First-principles data

Within DFT (PBE), ordered W0.5Mo0.5N (P-3m1, No. 164) is found to have a unit-cell volume of 40.65 Å³ and a number of atoms in the cell of 4.
BaCaHf2O6 (P4/mmm, No. 123) was studied in DFT (PBEsol), where its volume of the unit cell equals 138.6 Å³ and its number of formula units Z equals 1.
Hf2FeZn3 (R-3m, No. 166) was studied in DFT (PBEsol), where its cell volume (hexagonal axes) equals 270.9 Å³ and its number of formula units Z equals 3.
ScTaO4 (I-4m2, No. 119) was studied in SevenNet-l3i5+D3(BJ) (machine-learned potential), where its volume of the unit cell (Z = 2) equals 160.0 Å³ and its volume per atom equals 13.34 Å³.
Ta4V2C3 (P3m1, No. 156) was studied in DFT (r2SCAN), where its unit cell volume equals 115.8 Å³ and its number of formula units Z equals 1.
Ta2MoB6 (R-3m, No. 166) was studied in DFT (PBEsol), where its unit cell volume (hexagonal axes) equals 240.5 Å³ and its number of atoms in the cell equals 27.
Ti3Mo5 (P4/mmm, No. 123) was studied in DFT (r2SCAN), where its volume of the conventional unit cell equals 125.4 Å³, its number of formula units Z equals 1 and its volume per atom equals 15.68 Å³.
Ni2Te (P63/mmc) was studied in DFT (PBEsol), where its conventional cell volume equals 90.64 Å³ and its number of atoms in the cell equals 6.
Within DFT-LDA, ZrS (P-62m, No. 189) is found to have a volume of the conventional unit cell (Z = 3) of 113.4 Å³.
zinc-blende SiGe was studied in DFT (PBEsol), where its unit cell volume equals 171.6 Å³ and its number of formula units Z equals 4.
Ag2CdSiTe3Se (Cm, No. 8) was studied in HSE06+D3, where its volume of the conventional unit cell (16 atoms) equals 455.8 Å³.
RuTeSe (P2_1/c, No. 14) was studied in DFT (r2SCAN), where its unit-cell volume (Z = 4) equals 248.8 Å³ and its volume per atom equals 20.73 Å³.
TmNi4P2 (P4_2/mnm, No. 136) was studied in DFT (PBE), where its conventional cell volume (14 atoms) equals 178.1 Å³.
Ni6PdO8 (Fm-3m, No. 225) was studied in r2SCAN+U, where its volume of the unit cell (Z = 4) equals 591.0 Å³.
Hf2CoNi6 (C2/m, No. 12) was studied in DFT (r2SCAN), where its unit cell volume (18 atoms) equals 225.0 Å³.
Within DFT (r2SCAN), Ni2Pd3Cu3 (P4mm) is found to have a unit-cell volume (Z = 1) of 100.9 Å³.
Rb3Na2PbF9 (P-3m1, No. 164) was studied in DFT (r2SCAN), where its volume of the conventional unit cell (Z = 1) equals 258.0 Å³.
ordered In0.8Ga0.2Sb (R3m, No. 160) was studied in DFT (PBE), where its volume of the conventional unit cell (hexagonal axes) equals 1057 Å³ and its number of atoms in the cell equals 30.
Within SevenNet-0 (machine-learned potential), Sn2Si3 (C2/m, No. 12) is found to have a cell volume of 518.1 Å³ and a number of formula units Z of 4.
Cs5PaO6 (C2/m, No. 12) was studied in r2SCAN+rVV10, where its cell volume V (24 atoms) equals 567.8 Å³ and its volume per atom equals 23.66 Å³.
Within hybrid DFT (HSE06), SnSb (Pmna, No. 53) is found to have a volume of the unit cell of 448.2 Å³ and a number of formula units Z of 8.
Within DFT (PBEsol), HfTiN2 (C2) is found to have a unit-cell volume of 250.7 Å³, a number of formula units Z of 6 and a volume per atom of 10.45 Å³.
Within HSE06+D3, CsLa2I5 (I4/mcm) is found to have a unit cell volume (Z = 4) of 1185 Å³.
ZrS2 (P63mc) was studied in r2SCAN+rVV10, where its cell volume V equals 138.7 Å³ and its number of formula units Z equals 2.
Bi3SbO2Se4 (Cm, No. 8) was studied in DFT (PBEsol), where its volume of the conventional unit cell (Z = 2) equals 478.5 Å³.
Y3P2Se (Immm) was studied in DFT (r2SCAN), where its cell volume equals 278.4 Å³, its number of atoms in the cell equals 12 and its volume per atom equals 23.20 Å³.
Co10Ge3O16 (R-3m, No. 166) was studied in hybrid DFT (HSE06), where its cell volume (hexagonal axes, Z = 3) equals 887.4 Å³ and its volume per atom equals 10.20 Å³.
Lu5YNiCu3 (Cm, No. 8) was studied in DFT (r2SCAN), where its unit cell volume (20 atoms) equals 435.4 Å³.
antifluorite Mg2Ge was studied in DFT (PBE), where its cell volume equals 263.8 Å³ and its number of formula units Z equals 4.
Within r2SCAN+rVV10, La5Ni2PtGa2Si3BrF (R3m, No. 160) is found to have a volume of the conventional unit cell (hexagonal axes) of 1005 Å³ and a number of formula units Z of 3.
MnBeZn2O4 (I-42m, No. 121) was studied in SevenNet-l3i5 (machine-learned potential), where its cell volume (Z = 2) equals 177.3 Å³ and its volume per atom equals 11.08 Å³.
Mn3Co2Ni (P4/mmm) was studied in MEAM (force field), where its volume of the unit cell equals 68.73 Å³, its number of formula units Z equals 1 and its volume per atom equals 11.46 Å³.